Computed values

When Zr2Se (P63/mmc) is calculated with optB88-vdW, the lowest zone-center optical phonon frequency (negative if imaginary) is 82.01 cm^-1. When Mg2NbZn3 (#123) is calculated with PBEsol, the lowest zone-center optical phonon frequency (negative if imaginary) is 84.86 cm^-1. We ran PBEsol on RbC2N2Br (#12) and found that its lowest zone-center optical phonon frequency (negative if imaginary) is -95.71 cm^-1, its one-third of the trace of the high-frequency dielectric tensor is 2.266 and its n_avg (long-wavelength limit, mean over directions) is 1.505. We ran r²SCAN on MgLi2SnSe3Te (Cm) and found that its lowest zone-center optical phonon frequency (negative if imaginary) is 60.50 cm^-1.